| compound | space group | functional | result |
|---|---|---|---|
| AgIn3 | #123 | r2SCAN | conventional cell volume 92.71 Å³; number of formula units Z 1 |
| La2Ag3In5 | #36 | r2SCAN | conventional cell volume (40 atoms) 976.8 Å³ |